First-principles data

At the r²SCAN level, H$_2$Np$_2$STe (space group #164) shows an electrons per atom (filled shells, Np 6d) of 2.1, an electrons per atom (filled shells, Np 5f) of 4.2, a band centre from the valence band top (filled shells, Np 5f) of -0.42 eV, an electrons per atom (filled shells, H 1s) of 1.1, a band centre from the valence band top (filled shells, H 1s) of -3.64 eV and an electrons per atom (filled shells, Te 5s) of 1.6.
According to r²SCAN+rVV10, Al$_2$O$_3$-La$_2$O$_3$-SiO$_2$ glass (26.6 mol% La$_2$O$_3$ and 16.5 mol% SiO$_2$, balance Al$_2$O$_3$) (remark: a learned potential made the glass) has an electronic dielectric constant of 3.19 and a static dielectric constant of 13.2.